Simulation summary

r2SCAN+rVV10 predicts that NaVO$_{2}$(IO$_{3}$)$_{2}$·H$_{2}$O (space group P2$_{1}$, no. 4) has a conduction-band effective mass along c of 2.9 m₀ and an electron effective mass along b of 4.0 m₀.

r²SCAN gives KHgF$_{6}$ (space group P-1, no. 2) an electron effective mass along a direction 19° from [011] of 45 m₀.

r2SCAN+rVV10 predicts that RbKAgBi (space group Amm2, no. 38) has a conduction-band effective mass along c of 0.20 m₀, an electron effective mass along [100] of 0.21 m₀ and an electron effective mass along b of 0.29 m₀.

r²SCAN gives La2MgMnSe5 (space group Cmc21) an electron effective mass along [100] of 0.50 m₀, a conduction-band effective mass along c of 0.56 m₀ and an electron effective mass along b of 1.7 m₀.

r2SCAN+rVV10 predicts that NiZrSnS$_{3}$ (space group P2$_{1}$/m, no. 11) has an electron effective mass along b of 0.70 m₀, an electron eff. mass (7° off the (100) normal) of 1.2 m₀ and a m$_{e}$* at 7° from c of 1.5 m₀.

r2SCAN+U predicts that Fe$_{3}$O$_{2}$F$_{4}$ (space group Cmmm, no. 65) has a conduction-band effective mass along c of 13 m₀ and an electron effective mass along [100] of 14 m₀.

r²SCAN predicts that La$_{6}$Ge$_{2}$RuS$_{14}$ (space group P3, no. 143) has a conduction-band effective mass parallel to the ab plane of 2.4 m₀ and a conduction-band effective mass along c of 0.88 m₀.

r2SCAN+rVV10 gives Sr(NH$_{3}$)$_{2}$Br$_{2}$ (space group C2/m, no. 12) an electron effective mass along a direction 27° from [10−1] of 0.40 m₀, an electron effective mass along a direction 15° from [101] of 0.43 m₀ and an electron effective mass along b of 0.44 m₀.